Calculated properties

According to r2SCAN meta-GGA, B4UW (Pbam) has an electrons per atom (filled shells, B 2p) of 2.4 and a band centre from the Fermi level (filled shells, B 2p) of -4.79 eV.
At the r2SCAN + spin-orbit coupling level, free holes in BO8P2RbZn (P-1) (remark: The holes are so heavy that they may hop rather than move in bands, which the calculation assumes) shows a highest power factor over relaxation time (300 K) of 4.9 ×10¹⁰ W/(m K² s), a highest power factor over relaxation time (600 K) of 6.1 ×10¹⁰ W/(m K² s) and a highest power factor over relaxation time (900 K) of 6.6 ×10¹⁰ W/(m K² s).
According to r2SCAN meta-GGA, NbMnIr2 (P4/mmm) has a bulk modulus of 225 GPa.
According to r2SCAN meta-GGA, LiSrIrF6 (P312) has a calculated least direct gap of 3.12 eV and a calculated band gap with spin-orbit coupling of 2.75 eV.
At the r2SCAN+rVV10 level, Ca6ZrSe8 (Fm-3m) shows a formation energy of -2.17 eV/atom.
According to GGA-PBEsol, Sr3Sc2O5Te (P4/mmm) has a lowest optical phonon at the zone centre (negative if imaginary) of -39.94 cm⁻¹, a mean electronic relative permittivity of 5.201 and a long-wavelength refractive index (mean over directions) of 2.281.
At the HISS level, Hf6HgPb2 (P-62m) shows a volume of 22.4 Å³/atom.
At the an optimally tuned hybrid with spin-orbit coupling level, beta-strontium cyanamide (on the r2SCAN structure) shows a calculated least direct gap of 6.85 eV.
According to r2SCAN+rVV10, MnPu2Rb2Se6 (C2/m) has an energy above hull of 65 meV/atom, a cohesive energy of 4.07 eV/atom and a density of 5.71 g/cm³.
At the r2SCAN meta-GGA level, Ga7RhSr2 (P-4m2) shows a density of 6.29 g/cm³.
According to r2SCAN+U, CaCu3HfO12Tc3 (R-3) has a bulk modulus of 224 GPa.
According to r2SCAN meta-GGA, Al7Cu16Zr6 (Fm-3m) has a field gradient Vzz (Zr) of 7.35 ×10²¹ V/m², a field gradient's asymmetry (Zr) of 0.00, a quadrupole coupling size (Zr) of 31.3 MHz and a highest NQR line (Zr) of 9.38 MHz.
At the r2SCAN meta-GGA level, Ba2Ga3Ge (Fmmm) shows a wavelength (dip in reflectance) of 520 nm and a reflectance (dip in reflectance) of 37 %.
According to rev-vdW-DF2, beta-calcium nitride has a formation energy of -0.95 eV/atom. In experiments on Ca3N2 (hexagonal), the formation enthalpy is -432 kJ/mol.
At the r2SCAN+rVV10 level, S2Se3Sr6Te (C2/m) (remark: without LO-TO splitting) shows a highest zone-center phonon of 212 cm-1.
According to r2SCAN meta-GGA, RhSn4 (Ccce) has a volume of 23.3 Å³/atom.
According to HSE06 hybrid DFT, N3OTaY2 (Immm) has a lattice constant a of 3.875 Å, a lattice constant b of 3.977 Å, a lattice constant c of 12.24 Å, a density of 7.339 g/cm³, a mean distance to the nearest neighbour of 2.057 Å and a shortest distance from Y to its first shell of neighbours of 2.181 Å.
At the GGA-PBEsol level, Al3GaN3P (Amm2) shows a formation energy of -0.85 eV/atom.
According to r2SCAN+U, NaCuAsO4 (P21/c) has a Curie Weiss temperature of -33 K.
At the GGA-PBEsol level, the (201) facet of CaSrTl (Pnma) shows a work function of 2.83 eV.
At the r2SCAN meta-GGA level, Sr3Mg2Sn4 (C2/m) shows an absorption of a small sphere in water (400 to 700 nm) of 11 μm²/μm³ and an absorption of a small sphere in water (700 to 1350 nm) of 3.1 μm²/μm³.
According to r2SCAN meta-GGA, nickel subsulphide (Ni3S2) (P-42_1m) has a mean Bader basin volume (Ni) of 11.0 Å³ and a mean Bader basin volume (S) of 16.8 Å³.
At the r2SCAN meta-GGA level, Co2In5Y (Immm) shows an electrons per atom (filled shells, In 5p) of 2.2 and a band centre from the Fermi level (filled shells, In 5p) of -3.57 eV.
At the HSE06 hybrid DFT level, AsMnO6Rh (P-31c) shows a calculated gap of one spin of 4.09 eV.